DFT results

self-consistent phonons (a learned potential corrected by r²SCAN+U, on DFT's structure as the potential relaxed it when warm) predicts that KNbWO6 (potassium niobium tungsten oxide) (F-43m, No. 216) (temperature: 600) has a vibrational free energy at 600 K by SCPH in a potential corrected to r2SCAN+U of -55.8 meV per atom, a vibrational entropy at 600 K by SCPH in a potential corrected to r2SCAN+U of 307.8 J/(mol K) and an anharmonicity σ, without zero-point motion, at 600 K by SCPH in a potential corrected to r2SCAN+U of 0.58.